Task: estimate the r2SCAN result for the (10-12) surface plane of BaSrZn2Sn2 (P-3m1, No. 164) (top layer Sn, then Zn).
Answer: half the trace of the surface stress tensor (tensile positive) 0.4 N/m

Q: What does r2SCAN give for Y6TeS12 (R-3, No. 148)?
A: The yttrium electric field gradient (Vzz) is -7.17 ×10²¹ V/m², the asymmetry parameter η of the Y EFG tensor is 0.47, the tellurium electric field gradient (Vzz) is -2.52 ×10²¹ V/m² and the asymmetry parameter η of the Te EFG tensor is 0.00.

Q: What does r2SCAN give for Au7Al3 (P63mc)?
A: The ε″ (interband, 3 eV) is 11 and the ε″ (interband, 5 eV) is 4.6.

Q: What does r2SCAN give for Ta3AlC (Cmcm, No. 63)?
A: The width of the spectral range with hyperbolic behavior is 0.00 eV, the CIELAB chroma C*ab is 4, the CIELAB L* is 76.7, the CIE a* is 0.00, the b* component in CIE L*a*b* color space is 4 and the lowest of the three principal plasma energies is 2.58 eV.

Task: estimate the PBEsol result for InAl2As3 (Imm2, No. 44) (+2% uniaxial strain along [001], other dimensions held).
Answer: average nearest-neighbor distance 2.498 Å, min. As–1NN distance 2.469 Å and d_max from As to its first coordination shell 2.654 Å

Q: What does r2SCAN give for NiGaCr4S8 (F-43m, No. 216)?
A: The convex hull distance ΔE_hull is 0.0 meV atom⁻¹, the crystal binding energy relative to isolated atoms is 4.20 eV/atom and the theoretical density is 4.07 g/cm³.

Q: What does r²SCAN+rVV10 give for K4Ag3Cl10 (I4/mmm)?
A: The Bader volume averaged over K sites is 22.6 Å³, the Bader volume averaged over Ag sites is 15.2 Å³ and the Bader volume averaged over Cl sites is 30.5 Å³.

Q: What does LDA give for Ca2IrN (Cmcm, No. 63)?
A: The modulus of rigidity is 36 GPa and the modulus of elasticity in tension is 95 GPa.

Q: What does r2SCAN give for SrCo2Ga2B (P4/mmm, No. 123)?
A: The boron electric field gradient (Vzz) is 1.88 ×10²¹ V/m², the asymmetry parameter η of the B EFG tensor is 0.00, the magnitude of CQ(B) is 1.84 MHz and the highest B NQR frequency is 0.922 MHz.

Q: What does PBEsol+D3 give for Sr4SeTe3 (Cmmm, No. 65) (remark: doubtful)?
A: The conduction-band effective mass is 0.35 m0.

Task: estimate the r2SCAN result for the (010) surface plane of Ba3Cu2O5 (Immm, No. 71) (8.1 Å film).
Answer: theoretical E_gap 0.00 eV

Q: What does r2SCAN give for palladium dissolved at low concentration in EuCdPb (P6_3mc, No. 186) (remark: it replaces Cd; with a chemical potential of -0.29 eV for the replaced atom)?
A: The solution energy relative to the elemental solute is -0.66 eV.

Q: What does r2SCAN give for the (021) surface plane of Ba7Fe7F34 (C2/m, No. 12)?
A: The specific surface energy is 0.55 J m⁻².

Task: estimate the PBEsol result for VMnAl2 (P4/mmm) (-1.5% biaxial strain in the (001) plane).
Answer: magnetic moment per atom 0.64 μ_B/atom

Q: What does r2SCAN give for amorphous Si70Al24La6 oxynitride with 16% N (remark: a learned potential made the glass)?
A: The form. energy is -2.668 eV/atom.

Task: estimate the r2SCAN result for ScHf2CuAu2Zn3 (Amm2).
Answer: colour parameter L* 80, redness (a*) 1, b* 5 and C* value in CIELAB color space 5

Q: What does HSE06 give for CaCuMg30O32 (P4/mmm, No. 123)?
A: The maximum magnitude of the atomic-sphere moment μ(Cu) is 0.75 μB.

Task: estimate the r2SCAN result for ZrRhGa5 (P4/mmm, No. 123).
Answer: bare intraband plasma frequency ħω_p 5.72 eV, smallest eigenvalue of the unscreened plasma frequency tensor 4.20 eV, lowest-energy plasmon 15.18 eV, solar absorptance at zero transmittance 41 %, luminous transmittance T_lum for a 10 nm thin film 23 % and width of the hyperbolic region 0.00 eV

Q: What does r2SCAN give for BaBi2F8 (C2/m, No. 12)?
A: The highest infrared-active longitudinal optical mode frequency is 431 cm^-1.

Q: What does r²SCAN+SOC give for free holes in Na3VOS3 (Cmc2_1, No. 36)?
A: The Seebeck coefficient (1e+18 cm⁻³ doping, 900 K) is 797 uV/K, the Seebeck coefficient (1e+19 cm⁻³ doping, 900 K) is 598 uV/K, the Seebeck coefficient (1e+20 cm⁻³ doping, 900 K) is 401 uV/K and the Seebeck coefficient (1e+21 cm⁻³ doping, 900 K) is 210 uV/K.

Task: estimate the r²SCAN+rVV10 result for C4H10I3NZr (P-1, No. 2).
Answer: stiffness coefficient c45 0.3 GPa, stiffness coefficient c46 1.1 GPa and stiffness coefficient c56 0.9 GPa

Task: estimate the r2SCAN result for Ni3Pt2 (P2_1/m, No. 11).
Answer: magnetic moment per atom 0.60 μ_B/atom

Q: What does rVV10 give for Ruddlesden-Popper Ba2ZrO4 (-3% biaxial strain in the (001) plane)?
A: The strain energy per atom is 25.18 meV atom⁻¹ and the ⟨σ∥⟩ (tension positive) is -8.151 GPa.

Q: What does r2SCAN give for HfRh6Sb (P4/mmm, No. 123)?
A: The stiffness coefficient c11 is 404 GPa, the stiffness coefficient c12 is 112 GPa, the stiffness coefficient c13 is 179 GPa, the stiffness coefficient c33 is 343 GPa, the stiffness coefficient c44 is 144 GPa and the stiffness coefficient c66 is 67.2 GPa.